## BiCu₃O₆ (bismuth copper oxide) (Cmmm)
DFT-r2SCAN results
E_hull: 95 meV per atom
cohesive energy (E_coh): 3.82 eV per atom
N(EF): 0.24 per eV per atom
bare electronic specific heat coefficient γ: 5.7 mJ/(mol K²)
density ρ: 7.36 g cm⁻³
formation energy with SOC: -0.670 eV per atom

## amorphous Si₀.₃₂₃B₀.₄₅₂C₀.₂₂₆:H (7 at.% H, ρ = 2.500 g/cm³)
r2SCAN+rVV10 results
remark: a learned potential made the glass
vibrational contribution to the entropy at 300 K: 1.24 k_B per atom
vibrational zero-point energy: 113 meV per atom

## MgIrP (magnesium iridium phosphide) (Pnma)
DFT-r2SCAN results
E_hull: 22 meV per atom
cohesive energy (E_coh): 4.77 eV per atom
N(EF): 0.26 per eV per atom
bare electronic specific heat coefficient γ: 1.80 mJ/(mol K²)
density ρ: 9.26 g cm⁻³
formation energy with SOC: -0.681 eV per atom

## V-W-Ir compound VWIr₆ (P4/mmm)
DFT-r2SCAN results
E_hull: 30 meV per atom
cohesive energy (E_coh): 7.35 eV per atom
N(EF): 0.50 per eV per atom
bare electronic specific heat coefficient γ: 9.36 mJ/(mol K²)
density ρ: 20.34 g cm⁻³
formation energy with SOC: -0.426 eV per atom

## TlMn₄O₈ (thallium manganese oxide) (C2/m)
r2SCAN+U results
E_hull: 57 meV per atom
N(EF): 0.31 per eV per atom
bare electronic specific heat coefficient γ: 9.4 mJ/(mol K²)
density ρ: 4.65 g cm⁻³
formation energy with SOC: -1.724 eV per atom

## Tl₃AsS₃ (R3m)
r2SCAN+rVV10 results
lattice vibrational entropy at 50 K: 88.2 J/(mol K)
lattice vibrational entropy at 100 K: 165.9 J/(mol K)
lattice vibrational entropy at 200 K: 267.4 J/(mol K)
lattice vibrational entropy at 298 K: 331.8 J/(mol K)
lattice vibrational entropy at 600 K: 450.8 J/(mol K)
lattice vibrational entropy at 1000 K: 539.7 J/(mol K)

## Ti9C2O4 (P-3c1)
DFT-r2SCAN results
E_hull: 66 meV per atom
cohesive energy (E_coh): 6.39 eV per atom
N(EF): 0.45 per eV per atom
bare electronic specific heat coefficient γ: 15.8 mJ/(mol K²)
density ρ: 5.06 g cm⁻³

## SrCaCoF₇ (strontium calcium cobalt fluoride) (Pnma)
r2SCAN+U results
lattice vibrational entropy at 50 K: 22 J/(mol K)
lattice vibrational entropy at 100 K: 75 J/(mol K)
lattice vibrational entropy at 200 K: 178 J/(mol K)
lattice vibrational entropy at 298 K: 259 J/(mol K)
lattice vibrational entropy at 600 K: 419 J/(mol K)
lattice vibrational entropy at 1000 K: 544 J/(mol K)

## Mo3FeB3 (Cmcm)
DFT-r2SCAN results
E_hull: 29 meV per atom
cohesive energy (E_coh): 6.18 eV per atom
N(EF): 0.41 per eV per atom
bare electronic specific heat coefficient γ: 6.79 mJ/(mol K²)
density ρ: 8.64 g cm⁻³

## Rb₃OI (P6₃/mmc)
r2SCAN+rVV10 results
isochoric molar heat capacity at 50 K: 77.0 J/(mol K)
isochoric molar heat capacity at 100 K: 101.5 J/(mol K)
isochoric molar heat capacity at 200 K: 116.5 J/(mol K)
isochoric molar heat capacity at 298 K: 121.0 J/(mol K)
isochoric molar heat capacity at 600 K: 123.5 J/(mol K)
isochoric molar heat capacity at 1000 K: 124.5 J/(mol K)

## Rb2VBr2I4 (I4/mmm)
PBEsol+DMFT results
electronic heat capacity coefficient: 86.796 mJ/(mol K²)

## ZrPoS (P3m1)
r2SCAN+rVV10 results
E_hull: 33 meV per atom
cohesive energy (E_coh): 5.11 eV per atom
N(EF): 0.26 per eV per atom
bare electronic specific heat coefficient γ: 1.80 mJ/(mol K²)
density ρ: 6.60 g cm⁻³
formation energy with SOC: -1.226 eV per atom

## PtSn₅Se₄ (platinum tin selenide) (I4/mmm)
r2SCAN+rVV10 results
E_hull: 107 meV per atom
cohesive energy (E_coh): 3.82 eV per atom
N(EF): 0.24 per eV per atom
bare electronic specific heat coefficient γ: 5.8 mJ/(mol K²)
density ρ: 7.39 g cm⁻³
formation energy with SOC: -0.383 eV per atom

## Hf2VS6 (R-3), at 3 GPa
PBEsol+DMFT results
electronic heat capacity coefficient: 38.043 mJ/(mol K²)

## TiZrB₄ (titanium zirconium boride) (P6/mmm)
DFT-r2SCAN results
lowest Γ-point phonon frequency excluding acoustic modes (imaginary reported as negative): 248.4 1/cm
orientation-averaged linear thermal expansion coefficient αL(300 K): 4.838 10⁻⁶/K
linear thermal expansivity normal to the c-axis at 300 K: 4.004 10⁻⁶/K
CTE ∥ c at 300 K: 6.505 10⁻⁶/K
heat-capacity-weighted average of the mode Grüneisen parameters at 300 K: 1.331
molar heat capacity at constant pressure and 300 K: 92.70 J/(mol K)

## V-Mo-Ru compound V₅MoRu₂ (I4/mmm)
DFT-r2SCAN results
E_hull: 5 meV per atom
cohesive energy (E_coh): 5.52 eV per atom
N(EF): 0.68 per eV per atom
bare electronic specific heat coefficient γ: 12.72 mJ/(mol K²)
density ρ: 8.52 g cm⁻³

## Ti-V-Pd compound TiV₂Pd (Ama2)
DFT-r2SCAN results
E_hull: 53 meV per atom
cohesive energy (E_coh): 4.77 eV per atom
N(EF): 0.84 per eV per atom
bare electronic specific heat coefficient γ: 7.92 mJ/(mol K²)
density ρ: 7.26 g cm⁻³

## ScFe₄Si₂ (scandium iron silicide) (P4₂/mnm)
PBEsol+DMFT results
electronic heat capacity coefficient: 54.817 mJ/(mol K²)

## La-Au-In compound LaAu₅In (P4/nmm)
DFT-r2SCAN results
E_hull: 0.0 meV per atom
cohesive energy (E_coh): 3.92 eV per atom
N(EF): 0.44 per eV per atom
bare electronic specific heat coefficient γ: 7.21 mJ/(mol K²)
density ρ: 14.3 g cm⁻³
formation energy with SOC: -0.581 eV per atom

## MgAl2GeN4 (Pmn21)
r2SCAN, harmonic results
upper-to-lower edge frequency ratio of the lowest phonon band gap (r2SCAN, 1 if no gap): 1.01
vibrational zero-point energy at the r²SCAN level: 90.9 meV per atom
vib. entropy (298 K, r2SCAN): 95.2 J/(mol K)

## BaAg₂GeTe₄ (I222)
r2SCAN+rVV10 results
E_hull: 18 meV per atom
cohesive energy (E_coh): 3.42 eV per atom
N(EF): 0.05 per eV per atom
bare electronic specific heat coefficient γ: 0.88 mJ/(mol K²)
density ρ: 6.08 g cm⁻³
formation energy with SOC: -0.587 eV per atom

## Li-Pd compound LiPd (P6̄m2)
DFT-r2SCAN results
E_hull: 0.0 meV per atom
cohesive energy (E_coh): 3.25 eV per atom
N(EF): 0.27 per eV per atom
bare electronic specific heat coefficient γ: 1.28 mJ/(mol K²)
density ρ: 6.86 g cm⁻³

## Ni-Ag-Al compound Ni₃AgAl₄ (P4/mmm)
PBEsol+DMFT results
electronic heat capacity coefficient: 6.216 mJ/(mol K²)

## VTe₂ (vanadium telluride) (R3m), under 0.5 GPa pressure
PBEsol+DMFT results
electronic heat capacity coefficient: 19.200 mJ/(mol K²)